DFT results

Task: estimate the r²SCAN+U result for Li2Ag3PuO6 in C2/m.
Answer: energy above hull 34 meV/atom and density 7.30 g/cm³

Task: estimate the r²SCAN+rVV10 result for CsNb4Br11 in Pmma.
Answer: energy above hull 0.0 meV/atom, cohesive energy 3.99 eV/atom and density 5.30 g/cm³

Task: estimate the DFT (r2SCAN) result for CaCF in C2/m.
Answer: energy above hull 72 meV/atom, cohesive energy 5.69 eV/atom and density 2.71 g/cm³

Task: estimate the r²SCAN+rVV10 result for Cs3HoSb2 in Ibam (remark: 4f levels left out).
Answer: energy above hull 19 meV/atom, density 4.58 g/cm³ and formation energy with spin-orbit coupling -0.825 eV/atom

Task: estimate the DFT (r2SCAN) result for Ag2CuCdCl6 in P1.
Answer: energy above hull 44 meV/atom, cohesive energy 2.70 eV/atom and density 4.43 g/cm³

Task: estimate the r²SCAN+rVV10 result for C17H10F6N2NiOS2 in P-1.
Answer: energy above hull 311 meV/atom, cohesive energy 5.10 eV/atom and density 1.92 g/cm³

Q: What does r²SCAN+rVV10 give for Tl3Ho2BiTe6 in C2/m (remark: 4f levels left out)?
A: The energy above hull is 6 meV/atom, the density is 7.77 g/cm³ and the formation energy with spin-orbit coupling is -0.876 eV/atom.

Q: What does r²SCAN+rVV10 give for Ag2BiAuCl6 in P1?
A: The energy above hull is 55 meV/atom, the cohesive energy is 2.83 eV/atom, the density is 5.20 g/cm³ and the formation energy with spin-orbit coupling is -0.727 eV/atom.

Task: estimate the DFT (r2SCAN) result for SrAgIrF6 in P-31c.
Answer: energy above hull 76 meV/atom, cohesive energy 4.22 eV/atom, density 6.57 g/cm³ and formation energy with spin-orbit coupling -2.339 eV/atom

Task: estimate the r²SCAN+rVV10 result for cesium tetrathiotungstate in Pnma.
Answer: energy above hull 0.0 meV/atom, cohesive energy 4.40 eV/atom, density 4.16 g/cm³ and formation energy with spin-orbit coupling -1.212 eV/atom

Q: What does r²SCAN+rVV10 give for La2Bi7O14 in P1?
A: The energy above hull is 69 meV/atom, the cohesive energy is 4.68 eV/atom, the density is 8.23 g/cm³ and the formation energy with spin-orbit coupling is -1.685 eV/atom.

Q: What does r²SCAN+rVV10 give for Mn3PtS8 in R-3m?
A: The energy above hull is 23 meV/atom, the cohesive energy is 4.11 eV/atom, the density is 4.51 g/cm³ and the formation energy with spin-orbit coupling is -0.689 eV/atom.

Q: What does r²SCAN+rVV10 give for Ba3SbAs in P21/c?
A: The energy above hull is 28 meV/atom, the cohesive energy is 3.80 eV/atom, the density is 4.96 g/cm³ and the formation energy with spin-orbit coupling is -1.300 eV/atom.

Q: What does r²SCAN+rVV10 give for CsBaPS4 in Pnma?
A: The energy above hull is 0.0 meV/atom, the cohesive energy is 4.15 eV/atom and the density is 3.59 g/cm³.

Task: estimate the r²SCAN+rVV10 result for Tl8Se3Br2 in C2/m.
Answer: energy above hull 76 meV/atom, cohesive energy 2.82 eV/atom, density 7.75 g/cm³ and formation energy with spin-orbit coupling -0.457 eV/atom

Q: What does r²SCAN+rVV10 give for RbTiIBr4 in C2/m?
A: The energy above hull is 82 meV/atom, the cohesive energy is 3.28 eV/atom, the density is 3.55 g/cm³ and the formation energy with spin-orbit coupling is -1.402 eV/atom.

Task: estimate the DFT (r2SCAN) result for potassium alanate in I41/a.
Answer: energy above hull 0.0 meV/atom, cohesive energy 2.57 eV/atom and density 1.29 g/cm³
As measured, KAlH4 (phase not stated) has a density of 1.28 g/cm³ (experimental density, tetragonal).

Task: estimate the DFT (r2SCAN) result for AgInO(SO4) in C2/c.
Answer: energy above hull 58 meV/atom, cohesive energy 4.13 eV/atom and density 5.22 g/cm³

Q: What does r²SCAN+rVV10 give for Rb2AgPuCl6 in I4/m?
A: The energy above hull is 40 meV/atom, the cohesive energy is 3.71 eV/atom, the density is 4.13 g/cm³ and the formation energy with spin-orbit coupling is -2.056 eV/atom.

Task: estimate the DFT (r2SCAN) result for Bi4Cu4S9 in Pnma.
Answer: energy above hull 17 meV/atom, cohesive energy 3.36 eV/atom, density 6.30 g/cm³ and formation energy with spin-orbit coupling -0.282 eV/atom
When Bi4Cu4S9 (Pnma) is measured, the density is 6.238 g/cm³ (single crystal, X-ray density, X-ray diffraction).

Q: What does r²SCAN+U give for LuCo(CO3)2 in R-3?
A: The energy above hull is 142 meV/atom and the density is 5.48 g/cm³.

Q: What does r²SCAN+U+rVV10 give for Ag2MnSnCl6 in R-3?
A: The energy above hull is 45 meV/atom, the density is 4.02 g/cm³ and the formation energy with spin-orbit coupling is -1.030 eV/atom.

Q: What does DFT (r2SCAN) give for Ca2Al3O5(OH)3 in Cmce?
A: The energy above hull is 0.0 meV/atom, the cohesive energy is 5.52 eV/atom and the density is 2.76 g/cm³.
Measurements on it find a density of 2.74 g/cm³ (single crystal, X-ray density, X-ray diffraction).

Task: estimate the r²SCAN+rVV10 result for BaHgGa2Br8 in R-3.
Answer: energy above hull 75 meV/atom, cohesive energy 2.94 eV/atom, density 4.50 g/cm³ and formation energy with spin-orbit coupling -1.187 eV/atom